{"formula": "BaSr₃Pd", "sg": "Cmmm", "xc": "r²SCAN+rVV10", "interlayer d-spacing of the bulk [Å]": 6.26, "closest atomic contact between neighboring layers [Å]": 4.31}
{"formula": "C₂H₆ClCuSe", "sg": "P2₁/c", "xc": "r²SCAN+rVV10", "interlayer d-spacing of the bulk [Å]": 6.99, "closest atomic contact between neighboring layers [Å]": 2.41}